AgCuAl2S4 (space group I-42m)
functional: r2SCAN+rVV10
M_tot per f.u.: 0.00 μ_B

CrPdOSe (space group Pm)
functional: r²SCAN
M_tot per f.u.: 0.00 μ_B

calcium manganate (CaMnO3) (space group Pnma)
functional: r²SCAN
remark: not the ground state
M_tot per f.u.: 3.0 μ_B

MnRu5Ir6 (space group Cmmm)
functional: r²SCAN
M_tot per f.u.: 0.00 μ_B

Cs4BeP2 (space group R-3m)
functional: r2SCAN+rVV10
M_tot per f.u.: 0.00 μ_B

CaP4 (space group P2_1/c)
functional: r²SCAN
M_tot per f.u.: 0.00 μ_B

NaNi2P2 (space group I4/mmm)
functional: PBE
M_tot per f.u.: 0.00 μ_B

YIrO4 (space group P2_1/c)
functional: r²SCAN
M_tot per f.u.: 0.00 μ_B

Cu2PtO4 (space group C2/m)
functional: r²SCAN
M_tot per f.u.: 0.00 μ_B

Sr2Mg3Al (space group P6_3/mmc)
functional: r2SCAN+rVV10
M_tot per f.u.: 0.00 μ_B

Ba2Al (space group C2/m)
functional: r²SCAN
remark: the magnetic order is undecided
M_tot per f.u.: 0.67 μ_B

Tl2TaF7 (space group P2_1/c)
functional: r²SCAN
M_tot per f.u.: 0.00 μ_B

KMn2O4 (space group P2_1)
functional: r2SCAN+U
M_tot per f.u.: 0.00 μ_B

CrCl2 (space group Pnnm)
functional: revPBE
remark: it relaxed far from the starting structure; in its own antiferromagnetic order
M_tot per f.u.: 0.00 μ_B

Na24BeTe7F12 (space group P-43m)
functional: r²SCAN
M_tot per f.u.: 0.00 μ_B

CdV2F12 (space group P2_1)
functional: r2SCAN+U+rVV10
M_tot per f.u.: 0.00 μ_B

mercury(I) perrhenate (HgReO4) (space group R-3m)
functional: r2SCAN+rVV10
M_tot per f.u.: 0.00 μ_B

NiVO3 (space group R-3)
functional: PBEsol
remark: other calculations of this phase find no net moment
M_tot per f.u.: 1.0 μ_B

MnFe3Au2C2 (space group Pm)
functional: r2SCAN+rVV10
remark: another spin order may be lower
M_tot per f.u.: 8.45 μ_B

iron diboride (FeB2) (space group P6/mmm)
functional: r²SCAN
M_tot per f.u.: 2.00 μ_B

InSb (space group Pmma)
functional: r2SCAN+rVV10
M_tot per f.u.: 0.00 μ_B

titanium silicocarbide (Ti3SiC2) (space group P6_3/mmc)
functional: r²SCAN
M_tot per f.u.: 0.00 μ_B

IBrCl (space group C2/m)
functional: r2SCAN+rVV10
M_tot per f.u.: 0.00 μ_B

FeV3O8 (space group P-1)
functional: r2SCAN+U
M_tot per f.u.: 0.00 μ_B

KC3O5N4H (space group P-1)
functional: r2SCAN+rVV10
M_tot per f.u.: 0.00 μ_B

Rb4N5(N3)I2 (space group Amm2)
functional: r2SCAN+rVV10
M_tot per f.u.: 0.00 μ_B

TiFeTe4 (space group P2/m)
functional: r2SCAN+rVV10
M_tot per f.u.: 0.00 μ_B

CsNaS (space group P4/nmm)
functional: r2SCAN+rVV10
M_tot per f.u.: 0.00 μ_B

Ra2FeWO6 (space group I4/mmm)
functional: r²SCAN
M_tot per f.u.: 0.00 μ_B

fluorite-type mercury(II) fluoride
functional: r2SCAN+rVV10
M_tot per f.u.: 0.00 μ_B

PrAg2Ga2 (space group I4/mmm)
functional: PBEsol+U+SOC
remark: another spin order may be lower
M_tot per f.u.: 2.09 μ_B

MnFe2CoNi8 (space group P4mm)
functional: r²SCAN
remark: another spin order may be lower
M_tot per f.u.: 16.94 μ_B